First-principles data

At the r2SCAN level, CaScNi2Al4 in Amm2 shows an energy above hull of 38 meV/atom, a cohesive energy of 4.28 eV/atom, a states at Fermi level of 0.49 per eV per atom, an unenhanced Sommerfeld coefficient of 9.20 mJ/(mol K²) and a density of 3.80 g/cm³.

At the PBEsol+DMFT level, CoAl₂ in I4/mmm, #139 shows an electronic heat capacity coefficient γ of 4.752 mJ/(mol K²).

At the r²SCAN, harmonic level, MgHf3N4 in Pm-3m shows a ratio of the lowest phonon gap's upper edge to its lower (1 if there is no gap) by r2SCAN of 1.54, a zero-point energy by r2SCAN of 65.2 meV per atom and a vibrational entropy at 298 K by r2SCAN of 156.0 J/(mol K).

According to PBEsol, ordered Hg₀.₅Zn₀.₅S in P3m1, #156 has an entropy at 298.15 K of 74.00 J/(mol K).

At the r2SCAN level, CuFe₂Rh₃S₈ in R3m, #160 shows a vibrational entropy (50 K) of 22 J/(mol K), a vibrational entropy (100 K) of 91 J/(mol K), a vibrational entropy (200 K) of 239 J/(mol K), a vibrational entropy (298 K) of 356 J/(mol K), a vibrational entropy (600 K) of 584 J/(mol K) and a vibrational entropy (1000 K) of 759 J/(mol K).

According to PBEsol+DMFT, MgLaNi₂Sb₂ in P-3m1, #164 has an electronic heat capacity coefficient γ of 8.706 mJ/(mol K²).

According to PBEsol+DMFT, MgRh₃In₂ in Cmmm, #65 has an electronic heat capacity coefficient γ of 3.654 mJ/(mol K²).

According to r²SCAN+U, BaTbMn2O6 in P21/c has an energy above hull of 51 meV/atom, a states at Fermi level of 0.12 per eV per atom, an unenhanced Sommerfeld coefficient of 2.8 mJ/(mol K²), a density of 7.16 g/cm³ and a net moment without 4f moments of 7 μB per formula unit.

According to r2SCAN, Sc₆Sn₂O in Fm-3m, #225 has a lowest optical phonon at the zone centre (negative if imaginary) of 105.6 cm⁻¹, a mean linear thermal expansion coefficient at 300 K of 12.17 10⁻⁶/K, a mean Grüneisen parameter at 300 K of 1.576, a heat capacity at constant pressure at 300 K of 220.68 J/(mol K) and an entropy at 298.15 K of 296.55 J/(mol K).

According to r2SCAN, ScZr₂Sn in P4/mmm, #123 has an energy above hull of 72 meV/atom, a cohesive energy of 5.07 eV/atom, a states at Fermi level of 1.16 per eV per atom, an unenhanced Sommerfeld coefficient of 10.92 mJ/(mol K²), a density of 6.43 g/cm³ and a formation energy with spin-orbit coupling of -0.398 eV/atom.

According to r²SCAN+rVV10, amorphous Al68Hf32 oxide (remark: a learned potential made the glass) has a vibrational entropy at 300 K of 1.88 k_B per atom and a zero-point energy of 82.8 meV/atom.

At the r2SCAN level, La₃RuPt in P2₁/c, #14 shows an energy above hull of 30 meV/atom, a cohesive energy of 5.42 eV/atom, a states at Fermi level of 0.83 per eV per atom, an unenhanced Sommerfeld coefficient of 9.80 mJ/(mol K²), a density of 8.38 g/cm³ and a formation energy with spin-orbit coupling of -0.656 eV/atom.

According to r²SCAN+rVV10, harmonic, at constant volume, alpha-Bi₂O₂(SeO₃) has a harmonic heat capacity at 298 K by r2SCAN of 162.4 J/(mol K).

According to PBEsol+DMFT, Ti₃Ag₃Pt₂ in R-3m, #166 (1/1 superlattice) has an electronic heat capacity coefficient γ of 32.616 mJ/(mol K²).

According to PBEsol+DMFT, Ti₂InN MAX phase has an electronic heat capacity coefficient γ of 6.872 mJ/(mol K²).

According to PBEsol+DMFT, BaRu₂O₈(110) surface in C2/m, #12 (4.7 Å thick layer) has an electronic heat capacity coefficient γ of 60.61 mJ/(mol K²).

At the PBEsol+DMFT level, K₂ScRuO₆ in Fm-3m, #225 (fixed K₂LaRuO₆ cell) shows an electronic heat capacity coefficient γ of 18.64 mJ/(mol K²).

According to r2SCAN, GdWO4Cl in C2/m has a vibrational entropy (50 K) of 21.7 J/(mol K), a vibrational entropy (100 K) of 62.3 J/(mol K), a vibrational entropy (200 K) of 133.0 J/(mol K), a vibrational entropy (298 K) of 184.8 J/(mol K), a vibrational entropy (600 K) of 290.5 J/(mol K) and a vibrational entropy (1000 K) of 375.2 J/(mol K).

At the r²SCAN, harmonic level, Zn4TeSe3 in R3m shows a ratio of the lowest phonon gap's upper edge to its lower (1 if there is no gap) by r2SCAN of 1, a zero-point energy by r2SCAN of 27.0 meV per atom and a vibrational entropy at 298 K by r2SCAN of 300.8 J/(mol K).

According to r2SCAN, MnAu₅Sb in P4/mmm, #123 has an energy above hull of 84 meV/atom, a cohesive energy of 3.34 eV/atom, a states at Fermi level of 0.40 per eV per atom, an unenhanced Sommerfeld coefficient of 6.65 mJ/(mol K²), a density of 14.12 g/cm³ and a formation energy with spin-orbit coupling of -0.075 eV/atom.

According to PBEsol+DMFT, TaV2 in Cmmm (+1.6% uniaxial strain along [100], other dimensions held) has an electronic heat capacity coefficient γ of 15.996 mJ/(mol K²).

At the r2SCAN level, gadolinium disulfide (GdS₂) in P2₁/c, #14 shows a vibrational entropy (50 K) of 9.3 J/(mol K), a vibrational entropy (100 K) of 30.0 J/(mol K), a vibrational entropy (200 K) of 66.9 J/(mol K), a vibrational entropy (298 K) of 93.3 J/(mol K), a vibrational entropy (600 K) of 143.4 J/(mol K) and a vibrational entropy (1000 K) of 180.9 J/(mol K).

At the PET-MAD, harmonic, on a structure that the potential relaxed and DFT didn't level, Y₂Pt₃Si in Pc, #7 shows a ratio of the lowest phonon gap's upper edge to its lower (1 if there is no gap) by a learned potential of 1.62, a zero-point energy by a learned potential of 27.6 meV per atom and a vibrational entropy at 298 K by a learned potential of 231.0 J/(mol K).

According to r2SCAN, Y₂Ni₃RuAs₄ in P-4m2, #115 has an energy above hull of 82 meV/atom, a cohesive energy of 4.81 eV/atom, a states at Fermi level of 0.24 per eV per atom, an unenhanced Sommerfeld coefficient of 5.6 mJ/(mol K²) and a density of 7.71 g/cm³.